Simulation summary

Compound, Symmetry, System, Functional, Remark, Substitutional energy [eV]
Pd12Zn3Bi, P4/mmm, "Cu(Zn) center (site 2 of 2), substituted fraction x = 1/6", DFT-PBEsol, -, 1.1
Ti2C (dititanium carbide), I4_1/amd, "Sb(Ti) center, substituted fraction x = 1/16", TM, doubtful: it includes the strain energy of another functional's geometry, 2.8
CdZn3S2Te2, P3m1, "Sb substituting for Te (site 1 of 2), 1 in 8", DFT (r2SCAN), -, 1.5
scheelite-type yttrium vanadate, -, "Te(Y) center, substituted fraction x = 1/4", r2SCAN+D3(BJ)-ATM, -, 9.6
MgPd4In3, I4/mmm, "Cd substituting for Mg, 1 in 4", hybrid DFT (HSE06), -, 0.7
Ga7AlP2As6, R3m, "Fe(Ga) center (site 6 of 7), substituted fraction x = 1/21", DFT (r2SCAN), -, 1.7
Ti9In3O2, P-3m1, "Zr(Ti) center (13-fold site), substituted fraction x = 1/18", DFT-PBEsol, -, 0.1
Nb2MoVS8, P-6m2, "Se(S) center (site 2 of 4), substituted fraction x = 1/24", HSE06+D3(BJ), -, 0.4
Ag2CuSnSe4, I-4, "Au(Cu) center, substituted fraction x = 1/4", r2SCAN+rVV10, doubtful: it includes the strain energy of another functional's geometry, 0.8
In2Al3BAs6, Cm, "Ge(In) center (site 2 of 2), substituted fraction x = 1/6", r2SCAN+D3(BJ), -, 1.1
TiHf4NbC6, P3m1, "W(Hf) center (site 1 of 4), substituted fraction x = 1/16", r2SCAN+SOC, doubtful, 2.0
BiSb3S6, P21/m, "Hg substituting for Sb (site 1 of 3), 1 in 12", DFT (r2SCAN), -, 1.0
VRh2Ga, I4/mmm, "Ag(Rh) center, substituted fraction x = 1/16", DFT-PBEsol, -, 1.8
CoNi4Si10, C2/m, "Ge substituting for Si (site 1 of 5), 1 in 30", mBEEF, doubtful: it includes the strain energy of another functional's geometry, 0.3
MoAl5, R-3c, "Li(Mo) center, substituted fraction x = 1/8", hybrid DFT (HSE06), -, 2.3
wurtzite-derived magnesium germanium nitride, -, "Au(Mg) center, substituted fraction x = 1/8", DFT-PBEsol, -, 5.2
Y9In3N2, P-3m1, "Sn(In) center (site 2 of 2), substituted fraction x = 1/6", PET-OMat-S (machine-learned potential), -, -0.5
Sc8GeAs5, I-4, "Sb substituting for As (site 1 of 2), 1 in 10", hybrid DFT (HSE06), -, 1.0
Rb2Pt3S4, Fmmm, "Bi(S) center, substituted fraction x = 1/16", DFT (r2SCAN), -, 2.0
ScSi2 (scandium disilicide), C2/c, "W(Sc) center, substituted fraction x = 1/16", DFT-PBEsol, -, 1.0
Nb5B2P, Fmmm, "Bi(P) center, substituted fraction x = 1/4", PET-OMat-S (machine-learned potential), -, 4.3
ScZrRuCo, F-43m, "Pd substituting for Co, 1 in 8", PET-OMat-S (machine-learned potential), -, -0.7
PdTe2, P-3m1, "Ca substituting for Pd, 1 in 9", PET-MAD-S 1.6 (machine-learned potential), -, -0.5
Sr2Pd4CuGe3, C222, "Ag(Pd) center (site 2 of 3), substituted fraction x = 1/12", DFT-PBEsol, -, 1.0